P-type conduction in rhombohedral KPrO₂ [R3̄m] was studied in r2SCAN with spin–orbit coupling, where its maximum power factor divided by relaxation time at 300 K equals 35 ×10¹⁰ W/(m K² s), its maximum power factor divided by relaxation time at 600 K equals 41 ×10¹⁰ W/(m K² s) and its maximum power factor divided by relaxation time at 900 K equals 41 ×10¹⁰ W/(m K² s).
Within PET-OMat-S (machine-learned potential), monoclinic Y₂ScRh₃Ni₆ [C2/m] is found to have a mean atomic volume of 14.6 Å^3/atom.
Diffusion of interstitial nickel in indium(III) phosphide (q = 0) was studied in DFT-HSE06, where its three-dimensional migration energy equals 0.80 eV.
hexagonal Mn₃VS₈ [P6₃mc] was studied in DFT-r2SCAN, where its magnetic moment per atom equals 0.83 Bohr magnetons per atom.
Within DD-RSH-CAM, Ti on Ta's site in SrTaF7 [P21/m] is found to have a charge-state transition level (1+/0) referenced to the VBM of 2.53 eV, a charge-state transition level (1+/0) under the CBM of 9.19 eV, a charge-state transition level (0/1-) referenced to the VBM of 4.67 eV, a charge-state transition level (0/1-) under the CBM of 7.04 eV and a charge-state transition level (1-/2-) referenced to the VBM of 9.11 eV.
cubic RhSbS [P2₁3] was studied in r2SCAN+D4, where its formation energy from the elements equals -0.70 eV/atom.
cubic SiP₄Se₈ [F4̄3m] was studied in the RPA on formation and cohesion (on r2SCAN's orbitals), where its E_coh (RPA) equals 2.84 eV/atom and its RPA-calculated E_form equals -0.01 eV/atom.
cubic Ba₄LaBi₃O₁₂ [Im3̄m] was studied in DFT-r2SCAN, where its mean atomic volume equals 17.1 Å^3/atom.
Within r2SCAN+rVV10, Sb [Im-3m] is found to have a density of electronic states at εF of 0.59 per eV per atom.
Holes in SiSeS [P21/c] was studied in r2SCAN with spin–orbit coupling, where its thermoelectric power at 300 K and a carrier density of 1e+18 cm⁻³ equals 752 μV K⁻¹, its thermoelectric power at 300 K and a carrier density of 1e+19 cm⁻³ equals 554 μV K⁻¹, its thermoelectric power at 300 K and a carrier density of 1e+20 cm⁻³ equals 356 μV K⁻¹ and its thermoelectric power at 300 K and a carrier density of 1e+21 cm⁻³ equals 162 μV K⁻¹.
Within DFT-PBEsol, monoclinic CdHg₃Mg₄S₂Se₆ [Cm] (remark: doubtful: the gap is so narrow that the bands may be inverted) is found to have an electron effective mass m* of 0.06 m₀.
cubic Cs₂NaAgF₆ [Fm3̄m] (at 300 K) was studied in DFT-r2SCAN, where its 50% thermal conductivity accumulation frequency at 100 nm grain size equals 42 cm⁻¹ and its 90% thermal conductivity accumulation frequency at 100 nm grain size equals 98 cm⁻¹.
Within DFT (LDA), hexagonal NiGaO₃ [P6₃/mmc] (-0.5% biaxial strain in the (11-20) plane) is found to have a density of states N(E) averaged over approximately EF ± 0.2 eV of 0.260 states/eV per atom, a spin polarisation in the vicinity of the Fermi level of 97.26 % and a largest single-site spin moment (m_max) of 0.725 μ_B.
Within DFT-r2SCAN, monoclinic Na₃CeU₂N₆ [C2/m] is found to have an electron effective mass m* of 12.00 m₀.
Within r2SCAN shifted to the HSE06 gap, Cu3In3O8 [P21/c] is found to have a calculated absorption threshold measured from the band-gap energy of 0.00 eV, a photon energy hν at the 10 per micron onset of direct absorption of 2.09 eV, an absorption coefficient at 589 nm from direct transitions of 12 per μm and a maximum theoretical PV efficiency for a 0.5-micrometer-thick absorber (direct absorption only) of 22.0 %.
Within DFT-r2SCAN, cubic V₆AuSn [Pm3̄] is found to have a largest local spin moment inside an integration sphere of 1.34 μ_B.
tetragonal CsKCaBr₄ [I4mm] was studied in r2SCAN+rVV10, where its energy separation between the two highest valence bands equals 0.00 eV.
Within DFT-r2SCAN, a-SiBCaOxNy (Si:B:Ca = 78:14:8, O:N = 22:78) (remark: a learned potential made the glass) is found to have a static relative permittivity of 8.351.
Within DFT-HSE06, tetragonal Ru₈Ni [I4/mmm] is found to have a mean atomic volume of 13.0 Å^3/atom.
Within DFT-r2SCAN, Zr2NbCo2 [Immm] (remark: metallic, and in good metals electrons carry most of the heat) is found to have a B/G ratio of 3.70, a longitudinal sound velocity of 5.31 km s⁻¹, a transverse wave speed cT of 2.37 km s⁻¹, a mean acoustic wave velocity of 2.67 km s⁻¹, a θD of 310 K and an amorphous limit of the lattice thermal conductivity of 0.85 W/mK.
The neutral V_Si defect in tetragonal PdAl₄Si [I4₁/amd] (48-atom cell) was studied in BEEF-vdW, where its density of states N(E) averaged over approximately EF ± 0.4 eV equals 0.298 states/eV per atom.
Within DFT-r2SCAN, rhombohedral ordered In₀.₅Al₁.₅O₃ [R3] is found to have a calculated min. direct gap of 4.57 eV.
Within r2SCAN+rVV10, Cs2RbBr3 [Immm] is found to have an energy above the convex hull of 34 meV per atom, a cohesive energy of 3.14 eV/atom and a crystallographic density Dx of 3.65 g cm⁻³.
Within r2SCAN+rVV10, tetragonal Ag₂MgAlTe₄ [I4̄] is found to have a Drude plasma energy ħΩ_p of 2.04 eV, an rms electron group velocity at EF of 2.28 ×10⁵ m/s, a ρ0λ product of 31.2 ×10⁻¹⁶ Ω m², a lowest free-carrier plasma energy of 2.00 eV, a maximum plasma frequency of 2.11 eV and a ρλ product along the best axis of 29.8 ×10⁻¹⁶ Ω m².